At the r²SCAN+D4 level, SbNS2F6 (C2/m) shows a net magnetic moment of 0.0 μB/atom.

According to r²SCAN+rVV10, the lead vanadium oxide PbV2O6 (Cm) has a net magnetic moment of 0.0 μB/atom.

According to r²SCAN+rVV10, GeH2I2 (Fmm2) has a net magnetic moment of 0.0 μB/atom.

According to r²SCAN+rVV10, the cesium palladium selenide Cs2PdSe4 (Pmna) has a net magnetic moment of 0.0 μB/atom.

According to r²SCAN+rVV10, stannite Cu2ZnSiTe4 (I-42m) has a net magnetic moment of 0.0 μB/atom.

According to DFT-r2SCAN, Pb(SCN)2 (Pm) has a net magnetic moment of 0.0 μB/atom.

At the r²SCAN+rVV10 level, In2S3 (Ia-3) shows a net magnetic moment of 0.0 μB/atom.

At the r²SCAN+U level, the lithium manganese fluoride LiMnF3 (R3c) shows a net magnetic moment of 0.0 μB/atom.

According to DFT-PBE, CuMn2ScSe4 (P42/nmc) has a net magnetic moment of 0.0 μB/atom.

According to r²SCAN+U, Fe7Ge4O16 (P2/m) has a net magnetic moment of 1.1 μB/atom.

According to r²SCAN+U, K2Cr3F9 (Amm2) has a net magnetic moment of 0.0 μB/atom.

According to DFT-r2SCAN, the Nb-V compound NbV2 (P6_3/mmc) has a net magnetic moment of 0.0 μB/atom.